DFT results

Crystal	Space group	Theory	Cohesive energy E_coh from ACFDT-RPA [eV per atom]
ZrMoN	#129	the RPA on formation and cohesion (on r2SCAN's orbitals)	6.89